Crystal; Space group; Theory; Result
ZrZn2Ge; I4/mmm; r²SCAN+rVV10; "volume of the conventional unit cell 136.6 Å³; number of atoms in the cell 8; volume per atom 17.08 Å³"
Ba1 Cu1 Sn2; R-3m, #166; r²SCAN; "volume of the conventional unit cell (hexagonal axes) 336.6 Å³; number of formula units Z 3; volume per atom 28.05 Å³"
AcOI; P4/nmm; rev-vdW-DF2; "volume of the conventional unit cell 166.5 Å³; number of atoms in the cell 6; volume per atom 27.75 Å³"
Pd2CuGa; P4/mmm; WC; "volume of the conventional unit cell 54.64 Å³; number of atoms in the cell 4; volume per atom 13.66 Å³"